First-principles data

* RaTl2Po2 in R-3m, #166: HSE06+D3 calculated minimum direct band gap 1.47 eV, calculated band gap with SOC 0.56 eV, mass density 8.86 g/cm³, formation energy ΔE_cp relative to the most competing phases 80 meV per atom
* BaSn6Bi2 in C2/m, #12: r2SCAN+rVV10 elastic constant C46 7.1 GPa
* yavapaiite (KFe(SO4)2): r2SCAN+U n(O 2p) per atom summed over filled states 4.9, oxygen 2p band centre (filled states only, valence band top at zero) -2.91 eV
* La4AsPS2 in P2/m, #10: r2SCAN+rVV10 elastic constant C44 65.5 GPa, elastic constant C55 64.2 GPa, elastic constant C66 47.7 GPa, elastic constant C15 -25.5 GPa, elastic constant C25 23.7 GPa, elastic constant C35 -0.5 GPa
* Ag(AsF6)2 in P-1, #2: r2SCAN+rVV10 vib. free energy (50 K) 62 meV per atom, vib. free energy (100 K) 59 meV per atom, vib. free energy (200 K) 47 meV per atom, vib. free energy (298 K) 26 meV per atom, vib. free energy (600 K) -73 meV per atom, vib. free energy (1000 K) -260 meV per atom
* RbK2LaBr6 in R3, #146, neutral Vac_La defect, calculated in a cell of 40 atoms: HSE06 calculated largest energy gap near the Fermi level 3.134 eV, calculated HOMO-LUMO energy gap ΔE_HL 2.012 eV, net spin magnetic moment per cell 3 μB, maximum local spin moment 0.379 μB
* AgNi2TeO6 in P1, #1: r2SCAN+U CBM effective mass 2.10 m0
* PtCuPSe2 in Cmc21: AM05 electronic density of states near the Fermi level (within about 0.2 eV) 0.143 states/eV per atom
* Nd3S2Cl5 in P2_1/c, #14: r2SCAN+rVV10 (remark: 4f levels left out) E_hull 0.0 meV per atom, mass density 4.48 g/cm³
* shandite Ni3Pb2S2: r2SCAN ⟨V_Bader⟩(Ni) 12.3 Å^3, ⟨V_Bader⟩(Pb) 22.9 Å^3, ⟨V_Bader⟩(S) 20.8 Å^3
* melt-quenched amorphous Ag0.21Sb0.07S0.72: r2SCAN+rVV10 (remark: a learned potential made the glass) harmonic heat capacity at 500 K 0.443 J g⁻¹ K⁻¹, harmonic heat capacity at 600 K 0.448 J g⁻¹ K⁻¹
* Ti4GaAl3 in Pmmm, #47: r2SCAN elastic constant C44 121 GPa, elastic constant C55 82.7 GPa, elastic constant C66 123 GPa
* CaSnTeO6 in P312, at 300 K: r2SCAN ω at 50% κ_ph accumulation (100 nm grains) 92 cm-1, ω at 90% κ_ph accumulation (100 nm grains) 220 cm-1
* C2HN7O6 in P2_1/c, #14: r2SCAN+rVV10 magnetization M 0.00 μ_B/atom
* ScZr2Ga in P4/mmm: r2SCAN (remark: the magnetic order is undecided) site magnetic moment (max.) 0.25 μB, μ_0M 0.00 T, abs(P(E_F)) 0.00 %, min(E_non-FM) − E_FM -2 meV per magnetic atom
* InSbO4 in P21/c, N on O's site, site 4e at 0.36 0.71 0.67: HSE06 (remark: further charges may be stable) transition level ε(1-/0) measured from the VBM 2.28 eV, transition level ε(1-/0) measured down from the CBM 0.46 eV